Computed values

ullmannite-type NiSbSe was studied in PBEsol with spin–orbit coupling, where its plasma frequency ω_p equals 3.1 eV, its r.m.s. band velocity at the Fermi level equals 0.37 ×10⁶ m/s, its logarithmic average phonon frequency ω_log equals 16 meV, its α²F(ω)/ω-weighted RMS phonon energy equals 18 meV, its λ⟨ω²⟩ equals 90 meV² and its phonon energy at 50% of the integrated e-ph coupling strength λ equals 17 meV.

Electrons in Ca2HfSnO6 (space group P21/c) was studied in HSE06 with spin–orbit coupling, where its (S²σ/τ)_max at T = 300 K subject to abs(S) ≥ 100 μV/K equals 7.3 ×10¹⁰ W/(m K² s).

K on Ba's site in Ba3Zr2O7 (space group I4/mmm) (site 4e at 0 0 0.19) was studied in r2SCAN with HSE06 band edges, where its number of unpaired electrons in the +1 charge state equals 0.00, its number of unpaired electrons in the 0 charge state equals 1 and its number of unpaired electrons in the -1 charge state equals 0.00.

VGaSn (space group Pnma) was studied in r2SCAN, where its E_f equals -0.12 eV/atom.

Within r2SCAN, MgSnF6 (space group R-3) is found to have an rms displacement of Mg along c at 298 K of 0.085 Å, a u_rms,⊥c(Mg, 298 K) of 0.090 Å, an rms displacement of Sn along c at 298 K of 0.076 Å, a u_rms,⊥c(Sn, 298 K) of 0.081 Å, an rms displacement of F along c at 298 K of 0.118 Å and a u_rms,⊥c(F, 298 K) of 0.115 Å.

VMo (space group #221) was studied in r2SCAN (remark: metallic, and in good metals electrons carry most of the heat), where its Wiedemann–Franz estimate of κ_e at T = 300 K equals 130 W/m·K, its B/G ratio equals 3.62, its compressional wave velocity equals 6.18 km s⁻¹, its shear wave velocity equals 2.78 km s⁻¹, its mean sound velocity v_m equals 3.13 km s⁻¹, its Debye temperature θ_D equals 384 K and its κ_min equals 1.1 W/m·K.

Within HISS+SOC, K2CdSnCl6 (space group #148) is found to have a calculated bandgap of 3.60 eV.

MoCoP2 (space group #194) was studied in r2SCAN, where its shear elastic modulus equals 130 GPa and its elastic modulus equals 325 GPa.

LaMgZn17 (space group #160) was studied in r2SCAN, where its electric field gradient (EFG) V_zz at lanthanum nuclei equals 1.35 ×10²¹ V/m², its EFG asymmetry parameter η at the La site equals 0.00, its unsigned quadrupole coupling constant (QCC) of La equals 6.73 MHz, its La NQR frequency ν_NQR (highest line) equals 1.44 MHz, its electric field gradient (EFG) V_zz at magnesium nuclei equals 0.49 ×10²¹ V/m² and its EFG asymmetry parameter η at the Mg site equals 0.00.

GeAsSe (space group #52) (biaxially strained by +3% in the (001) plane, cell otherwise fixed) was studied in rVV10, where its wavenumber of the lowest-lying optical phonon at the Brillouin zone centre (negative if imaginary) equals 21.74 1/cm.

Within r2SCAN, NbReSi (space group P-62m) is found to have an unscreened Drude plasma energy of 2.86 eV, an unscreened plasma energy (minimum over polarisation directions) of 2.14 eV, a solar absorptance at zero transmittance of 45 %, a T_lum (film thickness 10 nm) of 14 % and a mean ε2 over 800–2500 nm (interband only, no Drude term) of 31.

Zn2GeBr6 (space group C2/c) was studied in r2SCAN+rVV10, where its electron effective mass m_e* at 6° from a equals 0.44 m_e, its electron effective mass along b equals 0.61 m_e and its m_e* at 6° from the ab-plane normal equals 17 m_e.